Computed values

Calculations on orthorhombic Au1 Cs1 Te3 Y1 (Cmcm, #63) with r2SCAN+rVV10 yield an occupation n_5p per Cs atom of 6.0, a centre of gravity of the occupied Cs 5p states with respect to the Fermi energy of -8.45 eV, an occupation n_4d per Y atom of 2.0, an occupation n_5d per Au atom of 9.7, a centre of gravity of the occupied Au 5d states with respect to the Fermi energy of -3.94 eV and an occupation n_5s per Te atom of 1.8.
Calculations on cubic Au2 Bi1 Y1 (Fm-3m, #225) with r2SCAN yield an occupation n_4d per Y atom of 2.1, a centre of gravity of the occupied Y 4d states with respect to the Fermi energy of -3.13 eV, an occupation n_5d per Au atom of 9.6, a centre of gravity of the occupied Au 5d states with respect to the Fermi energy of -4.90 eV, an occupation n_6s per Bi atom of 1.8 and a centre of gravity of the occupied Bi 6s states with respect to the Fermi energy of -11.27 eV.
Calculations on Ga12Al6Sn (R-3m) with r2SCAN yield an occupation n_4s per Ga atom of 1.2, a centre of gravity of the occupied Ga 4s states with respect to the Fermi energy of -5.83 eV, an occupation n_4p per Ga atom of 1.9, a centre of gravity of the occupied Ga 4p states with respect to the Fermi energy of -3.96 eV, an occupation n_3p per Al atom of 1.9 and a centre of gravity of the occupied Al 3p states with respect to the Fermi energy of -4.54 eV.
Calculations on Hf2Co2In (Immm) with r2SCAN yield an occupation n_5p per In atom of 2.7 and a centre of gravity of the occupied In 5p states with respect to the Fermi energy of -3.23 eV.
With r2SCAN+U, we obtain for monoclinic Bi2 Mn1 O6 Ti1 (Pm, #6) an occupation n_6s per Bi atom of 1.7, a centre of gravity of the occupied Bi 6s states with respect to the top of the valence band of -9.13 eV, an occupation n_6p per Bi atom of 1.4, a centre of gravity of the occupied Bi 6p states with respect to the top of the valence band of -4.30 eV, an occupation n_3d per Mn atom of 5.2 and a centre of gravity of the occupied Mn 3d states with respect to the top of the valence band of -2.02 eV.
With r2SCAN, we obtain for monoclinic Cu1 Nb1 O8 P2 (P21/m, #11) an occupation n_3d per Cu atom of 9.6, a centre of gravity of the occupied Cu 3d states with respect to the top of the valence band of -0.90 eV, an occupation n_4d per Nb atom of 2.6, a centre of gravity of the occupied Nb 4d states with respect to the top of the valence band of -7.15 eV, an occupation n_3p per P atom of 1.0 and a centre of gravity of the occupied P 3p states with respect to the top of the valence band of -8.30 eV.
Calculations on monoclinic C8H9NO3 (P21, #4) with r2SCAN+rVV10 yield an occupation n_2p per N atom of 3.5 and a centre of gravity of the occupied N 2p states with respect to the top of the valence band of -3.62 eV.
With r2SCAN, we obtain for trigonal C3 N3 S2 Zr8 (P-3m1, #164) an occupation n_3p per S atom of 4.6 and a centre of gravity of the occupied S 3p states with respect to the Fermi energy of -5.40 eV.
Calculations on hexagonal Ba4 Ga5 Zn3 (P-6m2, #187) with r2SCAN yield an occupation n_4p per Ga atom of 3.0 and a centre of gravity of the occupied Ga 4p states with respect to the Fermi energy of -1.63 eV.
Calculations on M-type GdTaO4 (C2/c) with r2SCAN yield an occupation n_2p per O atom of 4.9 and a centre of gravity of the occupied O 2p states with respect to the top of the valence band of -2.12 eV.
With r2SCAN+rVV10, we obtain for rhombohedral Bi1 Cu1 P2 Se6 (R-3, #148) an occupation n_6s per Bi atom of 2.0, a centre of gravity of the occupied Bi 6s states with respect to the top of the valence band of -10.44 eV, an occupation n_6p per Bi atom of 2.3, an occupation n_3d per Cu atom of 9.8, a centre of gravity of the occupied Cu 3d states with respect to the top of the valence band of -1.58 eV and an occupation n_3p per P atom of 3.0.
With r2SCAN, we obtain for rhombohedral Ag2 Pd1 Pt1 (R3m, #160) an occupation n_4d per Pd atom of 9.4, a centre of gravity of the occupied Pd 4d states with respect to the Fermi energy of -2.19 eV, an occupation n_5d per Pt atom of 9.1, a centre of gravity of the occupied Pt 5d states with respect to the Fermi energy of -2.77 eV, an occupation n_4d per Ag atom of 9.9 and a centre of gravity of the occupied Ag 4d states with respect to the Fermi energy of -4.45 eV.